DFT results

1. B₃GaAs₄ (P3m1, trigonal), on the lattice of B3GaP4: SevenNet-0 (machine-learned potential) min. optical phonon freq. at Γ (imag. as negative) 32.60 cm^-1
2. Cd on GaN(0001): DFT (r2SCAN) interfacial energy σ 0.96 J/m²
3. Li₃NbS₃Se (R3m, rhombohedral): DFT (r2SCAN) average volume per atom 28.3 Å³/atom
4. TiCu₂Al₃ (P4/mmm, tetragonal): hybrid DFT (HSE06) calculated VBM–CBM gap 0.00 eV
5. Ni₃GeSi₅ (P4/nmm, tetragonal): DFT (r2SCAN) B_0 155 GPa
6. Ba₂HfO₄ (I4/mmm, tetragonal), N dopant on an O site, site 4c at 0 0.5 0: r2SCAN with HSE06 band edges unpaired-spin count for q = 0 1, unpaired-spin count for q = -1 0.00
7. Sc4SbAsSe2 (P2/m): DFT (r2SCAN) interband ε_2 at 3 eV 8.8, interband ε_2 at 5 eV 8.3
8. monoclinic MnSb₂S₄ (C2/m, monoclinic): r2SCAN+rVV10 pressure coefficient of the highest-frequency mode -6.0 cm-1/GPa, mode Grüneisen parameter γ(ω_max) -0.44, smallest Gruneisen parameter of phonon modes at 50 cm-1 and above -0.54, K 25 GPa
9. Sr2ZnBiSb (Cmc21), at 300 K: r2SCAN+rVV10 a-axis lattice thermal conductivity 1.5 W/m·K, lattice thermal conductivity along the b axis 0.83 W/m·K, LTC along the c-axis 1.1 W/m·K
10. RbHg2ScTe4 (I222), +1.5% shear strain between [010] and [100]: hybrid DFT (HSE06) mean distance to the closest neighbouring atom 2.835 Å, minimum first-shell coordination distance d_min of Hg 2.654 Å, maximum first-shell bond length around mercury 2.660 Å
11. V6WRu (Amm2): DFT (r2SCAN) B_0 227 GPa
12. FeRh₆Pt (P4/mmm, tetragonal): DFT (r2SCAN) calculated VBM–CBM gap 0.00 eV
13. PdSeO3 (P21/m), interstitial Li: r2SCAN+rVV10 with HSE06 band edges luminescence band width at 300 K for capture of a hole by the defect with charge 0 0.27 eV
14. CaMgAu₂Al (I-4m2, tetragonal): DFT (PBEsol) B_0 74 GPa
15. SrHgIn₂Ge (I4mm, tetragonal): DFT (PBEsol) (remark: without LO-TO splitting) highest optical phonon frequency at Γ 190 cm^-1
16. Li2PbZnO4 (P2/m): DFT (r2SCAN) m_e* along b 0.38 m₀, electron effective mass at 8° from the a axis 0.39 m₀, m_e* at 8° from the ab-plane normal 0.43 m₀